Sr₃RuO₆ (10-11) (space group R-3), terminated by O over Sr by r2SCAN meta-GGA -> WF 4.02 eV
samarium iron nitride (space group R-3m) by r2SCAN meta-GGA -> principal component of the electric field gradient at the nitrogen site -2.12 ×10²¹ V/m², ηQ(N) 0.04, N NQCC (absolute value) 1.05 MHz, highest ν_NQR(N) 0.794 MHz
Na4Cu(P3O9)2·4H2O (space group P-1) by r²SCAN+U -> average net Bader charge per Na atom 0.91 e, average net Bader charge per Cu atom 1.38 e, average net Bader charge per H atom 0.63 e, average net Bader charge per P atom 3.85 e, average net Bader charge per O atom -1.51 e
InGaTeSe (space group P3m1) by r²SCAN+rVV10 and r²SCAN (remark: signs depend on the cell's orientation) -> e15 0.03 C/m², e22 0.33 C/m², e31 -0.26 C/m², e33 0.10 C/m²
Li3Np2TiS6 (space group C2/m) by r2SCAN meta-GGA -> occupation n_6d per Np atom 2.0, occupation n_5f per Np atom 4.2, occupied Np 5f band centre relative to the VBM -0.68 eV, occupation n_3d per Ti atom 2.6, occupied Ti 3d band centre relative to the VBM -2.40 eV, occupation n_3p per S atom 4.8
LaCu₂BS₄ (space group P3₁21), temperature: 300 by Boltzmann equation in the hybrid HSE06 -> orientationally averaged κph at room temperature from the BTE with HSE06 force constants 2.87 W m-1 K-1, phonon thermal conductivity κph in the direction where it is lowest, from the Boltzmann equation with HSE06 at room temperature 2.65 W m-1 K-1, ratio of maximum to minimum directional lattice thermal conductivity at room temperature from the Boltzmann transport equation with HSE06 1.12, mode-averaged relative phonon linewidth ⟨Γ/ω⟩ (HSE06 + BTE, 300 K) 2.97 %, relative coherence contribution to the lattice thermal conductivity at room temperature (BTE, HSE06) 8.44 %
Im-3m K(110) on F-43m AlSb(110) by r²SCAN+rVV10 -> minimum atom–atom distance between film and substrate 3.37 Å, interfacial dipole energy -2.15 eV
SrB2S4 (space group P21/c), Si on B's site, site 4e at 0.47 0.58 0.57 by r²SCAN with HSE06 band edges -> (+/−) CTL above the VBM 2.49 eV, (+/−) CTL below the CBM 1.33 eV
TiHfGaAl (space group Pmmm), same cell size and shape as TiNbGaAl by r2SCAN meta-GGA -> density of states within about 0.2 eV of the Fermi energy 0.594 states/eV per atom, ⟨vF⟩ 5.173 10⁵ m/s
Hf2PtNiGe2 (space group R3m) by r2SCAN meta-GGA -> wavenumber of the lowest-lying optical phonon at the Brillouin zone centre (negative if imaginary) 87.97 cm-1
rhodium silicide/silicon(110), with Pd segregation by r²SCAN with HSE06 band edges (remark: this method failed its lab check) -> Ec − EF at the interface 0.64 eV, EF − Ev at the interface 0.48 eV
CsTl2CdF5 (space group Immm) by r2SCAN meta-GGA -> NN Cd–F separation 2.20 Å, NN Tl–F separation 2.66 Å, NN Cs–F separation 3.22 Å
aluminum monosulfide (space group C2/m) by r²SCAN+rVV10 -> ΔE_hull 99 meV per atom, cohesive energy 4.36 eV atom⁻¹, ρ 2.19 g/cm3
CaCuSi₂ (space group P2₁/m) by r2SCAN meta-GGA -> minimum site-exchange energy of two unlike atoms 0.68 eV
W₄STe₇ (space group Pm), neutral tungsten-site vacancy (V_W) (site 3 of 4), relative to the pure elements, supercell of 24 atoms by rVV10 -> ΔEf 2.13 eV
VNbWC3 (space group I4mm), +1% uniaxial strain along [100] by DFT (PBEsol) -> wavenumber of the lowest-lying optical phonon at the Brillouin zone centre (negative if imaginary) 135.5 cm-1
1T-hafnium diselenide (space group P-3m1), sheared by +4.5% between the [1-100] and [0001] axes by r²SCAN+D3(BJ) -> wavenumber of the lowest-lying optical phonon at the Brillouin zone centre (negative if imaginary) 103.4 cm-1
Sr2Ni2ZrS5 (space group C2/m) by HSE06 hybrid DFT -> theoretical bandgap 0.10 eV
AgZnCoF6 (space group Cc) by r²SCAN+U -> density of states effective mass for electrons 14 m_0, NC (300 K) 1.3e+21 per cm³, energy of the next same-spin conduction band above the lowest conduction band 0.00 eV, effective hole mass 6.0 m_0, hole density-of-states effective mass 9.1 m_0, valence-band effective DOS at room temperature 6.9e+20 per cm³
Ba₂Hg (space group I4/mmm) by optB86b-vdW -> ρ 6.11 g/cm3, energy above the lowest-energy combination of other phases -8 meV per atom, density of states at the Fermi level 1.07 per eV per atom
NpAsTe (space group P4/nmm) by WC -> total magnetic moment per atom 1.19 μB/atom
junction between lead titanate and SrHf₀.₇₅Ge₀.₂₅O₃, (001) orientation, at the in-plane lattice constant of SrTiO₃ by a dielectric-dependent hybrid with spin–orbit coupling -> ΔEv (first layer relative to the second layer) 1.329 eV, theoretical energy gap of the first layer 2.410 eV, theoretical energy gap of the second layer 6.415 eV
CuMg₆MnO₈ (space group P4/mmm) by r²SCAN+U -> total magnetic moment per atom 0.34 μB/atom
RbNbSe2 (space group P63/mmc) by r2SCAN meta-GGA -> r2SCAN electronic dielectric constant 11.67